Task: estimate the r2SCAN meta-GGA result for triclinic ordered Sr0.5Ca0.5ClBr (#2).
Answer: cell volume V (12 atoms) 367.4 Å³ and volume per atom 30.62 Å³

Task: estimate the WC result for monoclinic WHfO5 (#6).
Answer: cell volume V (Z = 1) 95.30 Å³

Q: What does r2SCAN+rVV10 give for AlYPd2 (P4/mmm)?
A: The cell volume V is 69.20 Å³ and the number of formula units Z is 1.

Q: What does BLYP give for Ni2InAuSn2 (P-4m2)?
A: The cell volume V is 126.1 Å³, the number of formula units Z is 1 and the volume per atom is 21.01 Å³.

Q: What does r2SCAN meta-GGA give for monoclinic Al3CrMoSi (#7)?
A: The cell volume V (12 atoms) is 173.8 Å³.

Q: What does MACE-MPA-0 (machine-learned potential) give for orthorhombic TaTiO4 (#65)?
A: The cell volume V is 137.1 Å³ and the number of atoms in the cell is 12.

Q: What does MS-B86bl give for hexagonal ZrGe2 (#180)?
A: The cell volume V is 161.6 Å³, the number of formula units Z is 3 and the volume per atom is 17.96 Å³.

Task: estimate the r2SCAN meta-GGA result for TaSe4 (P4/mcc).
Answer: cell volume V (10 atoms) 229.1 Å³

Task: estimate the r2SCAN meta-GGA result for cubic Na2KSb (#225).
Answer: cell volume V 459.4 Å³ and number of formula units Z 4

Task: estimate the DFT-LDA result for orthorhombic AuCs4Br3 (#65).
Answer: cell volume V 682.9 Å³ and number of atoms in the cell 16

Task: estimate the r2SCAN meta-GGA result for cubic VCs4Se4 (#218).
Answer: cell volume V (72 atoms) 2975 Å³

Q: What does r2SCAN+rVV10 give for hexagonal Nb4ScSe8 (#194)?
A: The cell volume V is 560.3 Å³ and the number of formula units Z is 2.

Task: estimate the r2SCAN meta-GGA result for cubic Pt16Hf6Si7 (#225).
Answer: cell volume V (116 atoms) 1810 Å³

Task: estimate the r2SCAN+U+rVV10 result for tetragonal MnSrCl4 (#88).
Answer: cell volume V (24 atoms) 621.4 Å³

Task: estimate the r2SCAN meta-GGA result for Sr3Ag2Ga9 (Immm).
Answer: cell volume V (28 atoms) 583.0 Å³ and volume per atom 20.82 Å³

Task: estimate the SevenNet-0+D3(BJ) (machine-learned potential) result for Ca4PBiBrCl (P2/m).
Answer: cell volume V 225.3 Å³ and number of atoms in the cell 8

Q: What does DFT (PBEsol) give for orthorhombic CuCo3 (#47)?
A: The cell volume V is 42.49 Å³ and the number of formula units Z is 1.

Q: What does DFT (PBEsol) give for monoclinic NbLaSr2O6 (#12)?
A: The cell volume V (Z = 2) is 298.3 Å³.

Task: estimate the DFT (PBEsol) result for cubic Ni16Rh3IrW4 (#215).
Answer: cell volume V 276.3 Å³, number of atoms in the cell 24 and volume per atom 11.51 Å³

Task: estimate the PET-OMAD-S (machine-learned potential) result for monoclinic PbBaS2 (#6).
Answer: cell volume V 118.4 Å³, number of atoms in the cell 4 and volume per atom 29.59 Å³

Task: estimate the r2SCAN meta-GGA result for hexagonal AlTi6Mg (#187).
Answer: cell volume V (Z = 1) 138.8 Å³

Task: estimate the rev-vdW-DF2 result for Mn2InGa (P4/mmm).
Answer: cell volume V 58.96 Å³ and number of formula units Z 1

Q: What does SevenNet-l3i5 (machine-learned potential) give for orthorhombic V3TaO8 (#65)?
A: The cell volume V (Z = 2) is 262.3 Å³.

Q: What does DFT (PBEsol) give for cubic Y4CaBaO8 (#216)?
A: The cell volume V is 918.5 Å³, the number of formula units Z is 4 and the volume per atom is 16.40 Å³.

Task: estimate the PBE+D3(BJ) result for tetragonal CdO (#129).
Answer: cell volume V (4 atoms) 55.39 Å³

Q: What does PET-OMat-S (machine-learned potential) give for trigonal NbTaC (#156)?
A: The cell volume V is 42.41 Å³, the number of formula units Z is 1 and the volume per atom is 14.14 Å³.

Q: What does DFT (PBE) give for trigonal Sn2CuCoZr2 (#156)?
A: The cell volume V is 115.0 Å³, the number of atoms in the cell is 6 and the volume per atom is 19.17 Å³.

Q: What does DFT (PBE) give for tetragonal NiIrFe2 (#123)?
A: The cell volume V (Z = 2) is 100.8 Å³.

Q: What does DFT (PBE) give for tetragonal Ba4KSb3O (#140)?
A: The cell volume V is 1335 Å³ and the number of formula units Z is 4.

Q: What does r2SCAN meta-GGA give for GdPb3 (Pm-3m)?
A: The cell volume V is 115.2 Å³ and the number of atoms in the cell is 4.

Q: What does r2SCAN meta-GGA give for rhombohedral PdRu (#166)?
A: The cell volume V (hexagonal axes) is 170.6 Å³ and the number of atoms in the cell is 12.

Q: What does PBEsol+U give for Cu3In2AlO6 (P-3m1)?
A: The cell volume V is 148.7 Å³ and the number of atoms in the cell is 12.